Simulation summary

Task: estimate the SevenNet-l3i5+D3(BJ) (machine-learned potential) result for SnGeO4 (space group F-43m).
Answer: unit-cell volume (24 atoms) 601.3 Å³

Q: What does r²SCAN give for Zr2VN3 (space group C2/m)?
A: The unit cell volume is 136.6 Å³ and the number of atoms in the cell is 12.

Q: What does MACE-MPA-0 (machine-learned potential) give for TiPd2Zn (space group P4/mmm)?
A: The unit cell volume is 60.41 Å³ and the number of formula units Z is 1.

Q: What does WC give for RbBaHgBi (space group F-43m)?
A: The cell volume V (Z = 4) is 591.6 Å³.

Q: What does r²SCAN give for Li4Sn3O8 (space group P4132)?
A: The unit cell volume (Z = 4) is 648.6 Å³.

Task: estimate the PBE+U result for SrCo4O7 (space group C2/c).
Answer: volume of the conventional unit cell (Z = 4) 694.6 Å³ and volume per atom 14.47 Å³

Q: What does HSE06 give for Co10SiGe (space group C2/m)?
A: The unit cell volume is 282.6 Å³ and the number of formula units Z is 2.

Task: estimate the r²SCAN-L result for PdNi3GeSi3 (space group R3).
Answer: cell volume (hexagonal axes, Z = 3) 302.0 Å³

Task: estimate the GFN1-xTB (tight binding) result for Si4Ge3C (space group P-43m).
Answer: volume of the unit cell 155.9 Å³ and number of atoms in the cell 8

Task: estimate the r²SCAN result for NiAuSn2 (space group P-3m1).
Answer: unit-cell volume 78.12 Å³ and number of atoms in the cell 4

Q: What does r²SCAN give for In4As3PS4 (space group Cm)?
A: The unit cell volume is 523.6 Å³ and the number of atoms in the cell is 24.

Q: What does r²SCAN give for Ca2Pt3O8 (space group R-3m)?
A: The cell volume V (hexagonal axes) is 515.2 Å³, the number of formula units Z is 3 and the volume per atom is 13.21 Å³.

Task: estimate the MACE-MPA-0 (machine-learned potential) result for MgCdSc4O8 (space group F-43m).
Answer: volume of the unit cell 716.3 Å³ and number of formula units Z 4

Task: estimate the optB86b-vdW result for 3R-TaSe2.
Answer: unit cell volume (hexagonal axes) 198.0 Å³ and number of formula units Z 3

Task: estimate the PBEsol result for AlInP2 (space group P-4m2).
Answer: conventional cell volume 91.01 Å³, number of atoms in the cell 4 and volume per atom 22.75 Å³

Q: What does r²SCAN+U give for CaTiVO5 (space group C2/c)?
A: The volume of the unit cell is 393.6 Å³ and the number of formula units Z is 4.

Q: What does PBEsol give for Ta4Re (space group I4/m)?
A: The unit cell volume is 169.5 Å³, the number of formula units Z is 2 and the volume per atom is 16.95 Å³.

Q: What does rev-vdW-DF2 give for Ta2WSnS8 (space group Cm)?
A: The unit-cell volume (24 atoms) is 479.3 Å³.

Task: estimate the r²SCAN result for LaPt2Ge3 (space group I4/mmm).
Answer: conventional cell volume (24 atoms) 474.5 Å³

Task: estimate the r²SCAN result for La2FeSn2 (space group C2/m).
Answer: unit cell volume (20 atoms) 555.8 Å³

Q: What does PET-OMAD-S (machine-learned potential) give for NbTaSi4 (space group F222)?
A: The unit cell volume is 345.0 Å³ and the number of formula units Z is 4.

Q: What does LDA give for Rb3BiF6 (space group R3)?
A: The unit-cell volume (hexagonal axes, Z = 3) is 602.2 Å³.

Task: estimate the r²SCAN+rVV10 result for TaMoSi2 (space group Pmm2).
Answer: cell volume V (4 atoms) 60.63 Å³

Task: estimate the r²SCAN result for Ti6TaMoGe4 (space group C2/m).
Answer: cell volume V 377.8 Å³ and number of formula units Z 2